DFT results

Task: estimate the r²SCAN+rVV10 with HSE06 band edges result for Ta(110) on LaScO3(100) (orthorhombic perovskite structure).
Answer: electron Schottky barrier 1.46 eV

Q: What does r²SCAN+rVV10 with HSE06 band edges give for HfO2(101) (tetragonal zirconia structure) with a V(110) overlayer?
A: The electron Schottky barrier is 1.99 eV.

Task: estimate the r²SCAN+rVV10 with HSE06 band edges result for Immm V3B4(001) on I-42d AgAlTe2(110) (remark: this method failed a lab check: a barrier's change between two metals on one substrate).
Answer: electron Schottky barrier 0.99 eV and hole Schottky barrier 0.97 eV

Q: What does r²SCAN+rVV10 with HSE06 band edges give for MoTe2(001) [P2_1/m] on MgS(100) [Fm-3m] (remark: this method failed a lab check: a barrier's change between two metals on one substrate)?
A: The electron Schottky barrier is 2.63 eV and the hole Schottky barrier is 1.20 eV.

Q: What does r²SCAN+rVV10 with HSE06 band edges give for In2O3(0001) (corundum structure) with a Pd(001) overlayer?
A: The electron Schottky barrier is 0.310 eV.

Task: estimate the r²SCAN with HSE06 band edges result for HfZn2 on Ge(111) (remark: this method failed its lab check).
Answer: electron Schottky barrier 0.42 eV and hole Schottky barrier 0.24 eV

Q: What does r²SCAN+rVV10 with HSE06 band edges give for SiO2(100) (rutile structure) with a CuAu(101) overlayer?
A: The electron Schottky barrier is 2.49 eV.

Q: What does r²SCAN+rVV10 with HSE06 band edges give for Cr(100) [Im-3m] on ZnSe2(100) [Pa-3] (remark: this method failed a lab check: a barrier's change between two metals on one substrate)?
A: The electron Schottky barrier is 0.83 eV and the hole Schottky barrier is 0.83 eV.

Q: What does r²SCAN+rVV10 with HSE06 band edges give for I41md NbP(101) on I-4 ZnIn2Se4(100) (remark: this method failed a lab check: a barrier's change between two metals on one substrate)?
A: The electron Schottky barrier is 0.620 eV and the hole Schottky barrier is 1.20 eV.

Q: What does r²SCAN with HSE06 band edges give for the YIn3/AlSb(001) interface (remark: this method failed its lab check)?
A: The electron Schottky barrier is 0.67 eV and the hole Schottky barrier is 0.90 eV.

Task: estimate the r²SCAN+rVV10 with HSE06 band edges result for TaB2(0001) [P6/mmm] on SnO(001) [P4/nmm] (remark: this method failed a lab check: a barrier's change between two metals on one substrate).
Answer: electron Schottky barrier -0.0761 eV and hole Schottky barrier 0.318 eV

Q: What does r²SCAN+rVV10 with HSE06 band edges give for P-6m2 WC(10-10) on F-43m AgI(100) (remark: this method failed a lab check: a barrier's change between two metals on one substrate)?
A: The electron Schottky barrier is 1.35 eV and the hole Schottky barrier is 0.93 eV.

Task: estimate the r²SCAN with HSE06 band edges result for the PtGa2/AlN(000-1) interface (remark: this method failed its lab check).
Answer: electron Schottky barrier 2.67 eV and hole Schottky barrier 2.94 eV

Task: estimate the r²SCAN+rVV10 with HSE06 band edges result for Mg(0001) [P6_3/mmc] on SrZrO3(001) [Pnma] (remark: this method failed a lab check: a barrier's change between two metals on one substrate).
Answer: electron Schottky barrier 0.531 eV and hole Schottky barrier 4.77 eV

Task: estimate the r²SCAN+rVV10 with HSE06 band edges result for SmRh(110) [Pm-3m] on GeTe(110) [Fm-3m] (remark: this method failed a lab check: a barrier's change between two metals on one substrate; 4f levels left out).
Answer: electron Schottky barrier 0.38 eV and hole Schottky barrier -0.09 eV

Task: estimate the r²SCAN+rVV10 with HSE06 band edges result for Al(100) [Fm-3m] on RbF(100) [Fm-3m] (remark: this method failed a lab check: a barrier's change between two metals on one substrate).
Answer: electron Schottky barrier 3.50 eV and hole Schottky barrier 4.24 eV